At the r2SCAN level, ordered CaSe0.25S0.75 (P2/c, #13) shows a ΔE_hull of 7 meV/atom, a cohesive energy Ec of 4.89 eV/atom and a calculated density of 2.92 g/cc. At the HSE06 level, TiNbGe2Si2 (F222) shows a cell volume per atom of 15.0 Å3/atom. At the r2SCAN level, the γ-CuMoO4(01-1) surface (outermost layer 3 O, subsurface 3 Mo) shows a surface energy γ of 0.20 J m-2. At the HSE06 level, La on Sr's site in Li4SrP2 (R-3m) shows a charge-state transition level (+/0) referenced to the VBM of 1.62 eV and a charge-state transition level (+/0) under the CBM of 0.03 eV. According to v2-sregTM, Sc3Zn2Ga (P-3m1, #164) (+1.6% biaxial (0001) strain at constant perpendicular cell length) has a DOS within ~0.2 eV of EF of 0.755 states/eV per atom. According to r2SCAN, K3BaNb2As4 (Cm) (remark: the magnetic order is undecided) has a magnetic moment of 0.00 μB/atom. According to r2SCAN, ordered Ba0.5Sr0.5Au2 (Immm, #71) has a partial DOS of Ba 5d states at EF per eV and Ba atom of 0.37, a partial DOS of Sr 4d states at EF per eV and Sr atom of 0.26 and a partial DOS of Au 5d states at EF per eV and Au atom of 0.040. According to r2SCAN+rVV10, La6AsP3S2 (C2/m, #12) has a real part of the dielectric constant at a wavelength of 633 nm of 7.6 and an imaginary part of the dielectric function at 633 nm of 3.5.